With r2SCAN+rVV10, we obtain for NaNi2S3 (space group P-3m1) a unit cell volume (12 atoms) of 213.0 Å³ and a volume per atom of 17.75 Å³. With r2SCAN+rVV10, we obtain for SrPdBi (space group Pnma) a unit cell volume (12 atoms) of 311.8 Å³. With HSE06+D3, we obtain for hafnium nitride bromide (HfNBr) (space group Pmmn) a unit cell volume (Z = 2) of 122.6 Å³. With Stillinger-Weber (force field), we obtain for Hg7S2Se2Te3 (space group R3m) a unit cell volume (hexagonal axes) of 1235 Å³ and a number of atoms in the cell of 42. With HSE06 hybrid DFT, we obtain for Pd2CuSn (space group P4/mmm) a unit cell volume of 61.74 Å³, a number of formula units Z of 1 and a volume per atom of 15.43 Å³. With DFT-LDA, we obtain for Cu4MnCdSn2S8 (space group Amm2) a unit cell volume (32 atoms) of 632.8 Å³. With HSE06 hybrid DFT, we obtain for TiIn3 (space group I4/mmm) a unit cell volume of 167.6 Å³ and a number of atoms in the cell of 8. Calculations on PtPdGe2 (space group Pmn21) with DFT (PBE) yield a unit cell volume of 133.9 Å³ and a number of atoms in the cell of 8. Calculations on Na3Cr2PuS6 (space group C2/m) with r2SCAN meta-GGA yield a unit cell volume of 474.2 Å³ and a number of atoms in the cell of 24. With DFT (PBE), we obtain for D03 Fe3Ga (space group Fm-3m) a unit cell volume (16 atoms) of 190.8 Å³ and a volume per atom of 11.92 Å³. Calculations on In2Al2AsSb3 (space group P3m1) with vdW-DF3-opt1 yield a unit cell volume of 242.2 Å³ and a number of atoms in the cell of 8. Calculations on Ag2In3 (space group P-3m1) with PBE+D3(BJ) yield a unit cell volume of 114.8 Å³, a number of atoms in the cell of 5 and a volume per atom of 22.96 Å³.